RbNiBiF6 [Imma]; PBE+U; total spin moment per formula unit 0.00 μB
Al3BC [P63cm]; HSEsol; total spin moment per formula unit 0.00 μB
Co4CuIn3 [P4/mmm]; r2SCAN+rVV10 (remark: another spin order may be lower); total spin moment per formula unit 4.97 μB
K2HoWO4(PO4) [Ibca]; r2SCAN (remark: 4f moments left out); total spin moment per formula unit 0.00 μB
NaCa14B5N15 [P4/m]; r2SCAN (remark: the magnetic order is undecided); total spin moment per formula unit 1.00 μB
Pt2HgZn [P4/mmm]; PBE; total spin moment per formula unit 0.00 μB
Dy6TeO12 [R-3]; r2SCAN (remark: 4f moments left out); total spin moment per formula unit 0.00 μB
WMoS8 [P1]; vdW-DF-cx; total spin moment per formula unit 0.00 μB
Cs2CdHf2O6 [I4/mmm]; HSE06; total spin moment per formula unit 0.00 μB
2H-TaS2; optB86b-vdW; total spin moment per formula unit 0.00 μB
Cu2MnTiO6 [P2/m]; r2SCAN+U (remark: the magnetic order is undecided); total spin moment per formula unit 1.0 μB
HfIrCo4 [F-43m]; r2SCAN+rVV10; total spin moment per formula unit 7.17 μB
Ti5Mo5Ge2B4 [I4]; r2SCAN; total spin moment per formula unit 0.00 μB
BaAl2TeI6 [P-1]; r2SCAN+rVV10; total spin moment per formula unit 0.00 μB
NaTl [Fd-3m]; PBE; total spin moment per formula unit 0.00 μB
Li2Mn2N3 [C2/m]; r2SCAN; total spin moment per formula unit 0.00 μB
Sc2Zr3O9 [C2/m]; r2SCAN+rVV10; total spin moment per formula unit 0.00 μB
Rb4Sr(O2)3 [P3]; r2SCAN; total spin moment per formula unit 0.00 μB
FeMo2Ni2 [C2/m]; LDA (remark: not the ground state); total spin moment per formula unit 1.93 μB
Fe4MnPdPt2Ni8 [Fmm2]; PBEsol (remark: another spin order may be lower); total spin moment per formula unit 21.32 μB
Li2Mn(OH)6 [P31c]; r2SCAN (remark: the magnetic order is undecided); total spin moment per formula unit 3.0 μB
MnCoZn2 [P4/mmm]; r2SCAN (remark: another spin order may be lower); total spin moment per formula unit 5.06 μB
HfCo6BP3 [P-6m2]; r2SCAN; total spin moment per formula unit 2.70 μB
LiMgPtSb [F-43m]; PBE; total spin moment per formula unit 0.00 μB